First-principles data

Q: What does r2SCAN give for Y2RuAl4Ge2 [I4/mmm]?
A: The elastic constant C11 is 171 GPa, the elastic constant C12 is 54.6 GPa, the elastic constant C13 is 52.2 GPa, the elastic constant C33 is 191 GPa, the elastic constant C44 is 57.8 GPa and the elastic constant C66 is 62.3 GPa.